First-principles data

Calculations on titanium zirconium oxide (TiZr2O6) (I4/mmm) with PBEsol yield a unit cell volume of 185.1 Å³, a number of formula units Z of 2 and a volume per atom of 10.28 Å³.
Calculations on Zr2MoWGe4Si4 (C222) with HSE06 yield a unit-cell volume (24 atoms) of 377.3 Å³.
Calculations on La3CuO5 (R3m) with r2SCAN yield a volume of the unit cell (hexagonal axes) of 469.5 Å³ and a number of atoms in the cell of 27.
With rev-vdW-DF2, we obtain for B2NP (P-6m2) a volume of the unit cell (4 atoms) of 48.73 Å³.
With r2SCAN, we obtain for Sc2Zr2GeS8 (C2/m) a cell volume (26 atoms) of 592.0 Å³.
Calculations on V3Fe intermetallic (Pm-3n) with HSE06 yield a volume of the unit cell of 96.13 Å³, a number of atoms in the cell of 8 and a volume per atom of 12.02 Å³.
Calculations on tetragonal perovskite lead titanium oxide with MACE-MPA-0 (machine-learned potential) yield a volume of the conventional unit cell of 72.17 Å³ and a number of formula units Z of 1.
With HSE06, we obtain for BaHf(BO3)2 (R-3c) a unit cell volume (hexagonal axes, Z = 6) of 787.2 Å³.
Calculations on zirconium(IV) bromide (ZrBr4) (P2/c) with SevenNet-l3i5+D3(BJ) (machine-learned potential) yield a volume of the unit cell of 323.1 Å³ and a number of formula units Z of 2.
Calculations on Y2Fe15Ga2 intermetallic (R-3m) with r2SCAN yield a unit cell volume (hexagonal axes, Z = 3) of 799.1 Å³.
Calculations on W2S3Se (P3m1) with PBE+D3(BJ) yield a unit cell volume (6 atoms) of 107.9 Å³.
Calculations on Cu4Al20TeS31 (P1) with r2SCAN+rVV10 yield a cell volume V of 1144 Å³ and a number of atoms in the cell of 56.
Calculations on Hf3SnSe2S6 (C2/m) with r2SCAN+D3(BJ) yield a volume of the unit cell of 564.7 Å³ and a number of formula units Z of 2.
Calculations on tetragonal CsPb2Cl5 with PBE yield a unit cell volume (32 atoms) of 1050 Å³.
With r2SCAN0, we obtain for Cs(PF6)Ar2 (Fm-3m) a cell volume of 806.0 Å³ and a number of formula units Z of 4.
Calculations on AlBN2 (P-6m2) with rev-vdW-DF2 yield a unit-cell volume of 148.7 Å³ and a number of formula units Z of 3.
With r2SCAN+rVV10, we obtain for Er2GeI2 (P-3m1) a unit cell volume of 157.8 Å³ and a number of formula units Z of 1.
With PET-MAD-S 1.6+D3(BJ) (machine-learned potential), we obtain for GeSi3O8 (P2/m) a cell volume of 97.22 Å³ and a number of atoms in the cell of 12.
Calculations on tetragonal rutile stannic oxide with r2SCAN yield a cell volume V (Z = 2) of 72.54 Å³.
Calculations on IrCuAl2 intermetallic (P4/mmm) with PET-OMat-S (machine-learned potential) yield a unit cell volume of 54.15 Å³ and a number of atoms in the cell of 4.
With r2SCAN, we obtain for SnSi5C6 (P31m) a unit-cell volume of 133.6 Å³ and a number of formula units Z of 1.
Calculations on gallium(III) antimonide (GaSb) (R-3m) with PBE yield a conventional cell volume (hexagonal axes) of 368.8 Å³ and a number of formula units Z of 6.
Calculations on VAu4 (C2/m) with HISS yield a conventional cell volume of 173.6 Å³, a number of formula units Z of 2 and a volume per atom of 17.36 Å³.
With r2SCAN, we obtain for titanium vanadium tungsten carbide (TiVW2C4) (P-3m1) a cell volume of 79.12 Å³, a number of atoms in the cell of 8 and a volume per atom of 9.890 Å³.